Computed values

orthorhombic Ca5TaN5 (Pbcm)
functional: DFT-r2SCAN
average self-force constant of Ca: 123 N/m
average self-force constant of Ta: 650 N/m
average self-force constant of N: 185 N/m

rhombohedral LiHoSe2 (R-3m)
functional: DFT-r2SCAN
average self-force constant of Li: 14 N/m
average self-force constant of Ho: 127 N/m
average self-force constant of Se: 93 N/m

cubic YNi2 (Fd-3m)
functional: DFT-r2SCAN
average self-force constant of Y: 114 N/m
average self-force constant of Ni: 108 N/m

tetragonal SrCaGa2N2 (P4mm)
functional: DFT-r2SCAN
average self-force constant of Sr: 138 N/m
average self-force constant of Ca: 88 N/m
average self-force constant of Ga: 136 N/m
average self-force constant of N: 162 N/m

monoclinic Hg3ZrSe2Cl6 (P2_1/c)
functional: r2SCAN+rVV10
average self-force constant of Hg: 107 N/m
average self-force constant of Zr: 216 N/m
average self-force constant of Se: 153 N/m
average self-force constant of Cl: 65 N/m

Li3AuS2 (Ibam)
functional: DFT-r2SCAN
average self-force constant of Li: 38 N/m
average self-force constant of Au: 121 N/m
average self-force constant of S: 119 N/m

hexagonal ZrPtAl (P-62m)
functional: DFT-r2SCAN
average self-force constant of Zr: 126 N/m
average self-force constant of Pt: 145 N/m
average self-force constant of Al: 128 N/m

monoclinic Li2ZnGeS4 (Pc)
functional: DFT-r2SCAN
average self-force constant of Li: 48 N/m
average self-force constant of Zn: 109 N/m
average self-force constant of Ge: 269 N/m
average self-force constant of S: 142 N/m

orthorhombic BiCuZrS4 (Imma)
functional: DFT-r2SCAN
average self-force constant of Bi: 116 N/m
average self-force constant of Cu: 42 N/m
average self-force constant of Zr: 143 N/m
average self-force constant of S: 110 N/m

tetragonal Cu2MgMnS4 (I-42m)
functional: DFT-r2SCAN
average self-force constant of Cu: 86 N/m
average self-force constant of Mg: 101 N/m
average self-force constant of Mn: 157 N/m
average self-force constant of S: 129 N/m

monoclinic Na2ZnO2 (P2_1/c)
functional: DFT-r2SCAN
average self-force constant of Na: 61 N/m
average self-force constant of Zn: 186 N/m
average self-force constant of O: 144 N/m

Cu4O3 (I41/amd)
functional: DFT-r2SCAN
average self-force constant of Cu: 199 N/m
average self-force constant of O: 238 N/m

tetragonal Co3GaAl2 (P4/mmm)
functional: DFT-r2SCAN
average self-force constant of Co: 183 N/m
average self-force constant of Ga: 175 N/m
average self-force constant of Al: 178 N/m

CaAu2(SO4)4 (C2/m)
functional: DFT-r2SCAN
average self-force constant of Ca: 77 N/m
average self-force constant of Au: 474 N/m
average self-force constant of S: 1194 N/m
average self-force constant of O: 379 N/m

monoclinic Lu2O2(O2) (C2/m)
functional: DFT-r2SCAN
average self-force constant of Lu: 266 N/m
average self-force constant of O: 209 N/m

Ag2TeSe2S (Cc)
functional: r2SCAN+rVV10
average self-force constant of Ag: 45 N/m
average self-force constant of Te: 146 N/m
average self-force constant of Se: 84 N/m
average self-force constant of S: 102 N/m

orthorhombic terbium orthoferrite (Pnma)
functional: r2SCAN+U
average self-force constant of Tb: 221 N/m
average self-force constant of Fe: 255 N/m
average self-force constant of O: 180 N/m

alpha-YDS
functional: DFT-r2SCAN
average self-force constant of Y: 221 N/m
average self-force constant of Si: 735 N/m
average self-force constant of O: 301 N/m

molybdic oxide-II (P2_1/m)
functional: r2SCAN+rVV10
average self-force constant of Mo: 769 N/m
average self-force constant of O: 279 N/m

triclinic (C8H14N2)Br2 (P-1)
functional: r2SCAN+rVV10
average self-force constant of C: 795 N/m
average self-force constant of H: 236 N/m
average self-force constant of N: 931 N/m
average self-force constant of Br: 35 N/m

Na6MnO4 (P63mc)
functional: r2SCAN+U
average self-force constant of Na: 62 N/m
average self-force constant of Mn: 199 N/m
average self-force constant of O: 107 N/m

triclinic silver pyrotungstate (P-1)
functional: DFT-r2SCAN
average self-force constant of Ag: 71 N/m
average self-force constant of W: 781 N/m
average self-force constant of O: 261 N/m

TiSn2O4 (P42/mbc)
functional: DFT-r2SCAN
average self-force constant of Ti: 287 N/m
average self-force constant of Sn: 175 N/m
average self-force constant of O: 173 N/m

monoclinic Cu2HgSiSe2S2 (C2)
functional: DFT-r2SCAN
average self-force constant of Cu: 59 N/m
average self-force constant of Hg: 65 N/m
average self-force constant of Si: 242 N/m
average self-force constant of Se: 142 N/m
average self-force constant of S: 155 N/m

CaTiTeO6 (P-31c)
functional: DFT-r2SCAN
average self-force constant of Ca: 101 N/m
average self-force constant of Ti: 355 N/m
average self-force constant of Te: 751 N/m
average self-force constant of O: 233 N/m

rhombohedral ZnMn2SnO6 (R3)
functional: r2SCAN+U
average self-force constant of Zn: 115 N/m
average self-force constant of Mn: 290 N/m
average self-force constant of Sn: 416 N/m
average self-force constant of O: 193 N/m

MnFeB2 (Amm2)
functional: DFT-r2SCAN
average self-force constant of Mn: 253 N/m
average self-force constant of Fe: 228 N/m
average self-force constant of B: 230 N/m

orthorhombic K2Ag2GeS4 (Fddd)
functional: DFT-r2SCAN
average self-force constant of K: 25 N/m
average self-force constant of Ag: 75 N/m
average self-force constant of Ge: 255 N/m
average self-force constant of S: 120 N/m

tetragonal MgTiNi2Sb2 (I-42d)
functional: DFT-r2SCAN
average self-force constant of Mg: 92 N/m
average self-force constant of Ti: 154 N/m
average self-force constant of Ni: 147 N/m
average self-force constant of Sb: 178 N/m

trigonal InGaVF6 (P312)
functional: r2SCAN+U
average self-force constant of In: 23 N/m
average self-force constant of Ga: 358 N/m
average self-force constant of V: 250 N/m
average self-force constant of F: 118 N/m

orthorhombic Mg2(BO3)F (Pnma)
functional: DFT-r2SCAN
average self-force constant of Mg: 177 N/m
average self-force constant of B: 646 N/m
average self-force constant of O: 347 N/m
average self-force constant of F: 117 N/m

hexagonal In3PO4 (P6_3)
functional: DFT-r2SCAN
average self-force constant of In: 50 N/m
average self-force constant of P: 924 N/m
average self-force constant of O: 281 N/m